{"formula": "Li2NpTe3", "sg": "C2/m", "xc": "r2SCAN+rVV10", "calculated least direct gap [eV]": 0.93, "calculated band gap with spin-orbit coupling [eV]": 0.68}
{"formula": "C5H5N5", "sg": "P21/c", "xc": "HSE06", "calculated least direct gap [eV]": 5.13, "calculated band gap with spin-orbit coupling [eV]": 5.10}
{"formula": "Tl2PuBrCl4", "sg": "R-3m", "xc": "HSE06", "calculated least direct gap [eV]": 2.90}
{"formula": "La2O2(SeO4)", "sg": "C2/c", "xc": "HSE06", "calculated least direct gap [eV]": 5.40, "calculated band gap with spin-orbit coupling [eV]": 5.24}
{"formula": "perovskite YTiO3", "sg": "Pnma", "xc": "r2SCAN+rVV10", "calculated least direct gap [eV]": 0.28, "lab value": "band gap = 1.0 eV (perovskite, Mott insulator)"}
{"formula": "KSrTaSe4", "sg": "P21/m", "xc": "r2SCAN+rVV10", "calculated least direct gap [eV]": 2.23, "calculated band gap with spin-orbit coupling [eV]": 2.21}
{"formula": "WMo2Te6", "sg": "P3m1", "xc": "HSE06", "calculated least direct gap [eV]": 1.31, "calculated band gap with spin-orbit coupling [eV]": 0.87, "calculated least direct gap with spin-orbit coupling [eV]": 0.93}
{"formula": "K2CaCl6", "sg": "C2/m", "xc": "HSE06", "calculated least direct gap [eV]": 4.06, "calculated band gap with spin-orbit coupling [eV]": 4.03}